First-principles data

Ti2IrRh (Fm-3m); r²SCAN+D3(BJ)-ATM; unit-cell volume (Z = 4): 235.6 Å³; volume per atom: 14.73 Å³
Zr6CuGe2 (zirconium copper germanide) (P-62m); PBEsol; unit cell volume (Z = 1): 174.3 Å³
ordered Sn3.5Si2.5C (R3m); r2SCAN; unit cell volume (hexagonal axes): 1004 Å³; number of atoms in the cell: 42
TiTaSi (titanium tantalum silicide) (P4/nmm); r2SCAN; volume of the unit cell (Z = 2): 93.18 Å³
WMo3 intermetallic (P2/m); SCAN; cell volume: 62.43 Å³; number of formula units Z: 1; volume per atom: 15.61 Å³
CaLu2TiP4 (P2/m); PBEsol; volume of the conventional unit cell (Z = 1): 155.0 Å³
AuIn (Cmmm); PBE; volume of the unit cell (Z = 2): 86.76 Å³; volume per atom: 21.69 Å³
InAlN2 (P3m1); PBE; unit cell volume (16 atoms): 212.2 Å³
TiCu5 (F-43m); SevenNet-l3i5 (machine-learned potential); unit cell volume: 308.7 Å³; number of atoms in the cell: 24
ZrNiCuAl intermetallic (P63mc); r2SCAN; unit-cell volume: 119.0 Å³; number of formula units Z: 2
Ti2N2IBr (P2/c); r²SCAN+rVV10; cell volume V (12 atoms): 238.1 Å³
Cu2MgSiTe4 (I-4); r2SCAN; unit cell volume (16 atoms): 444.7 Å³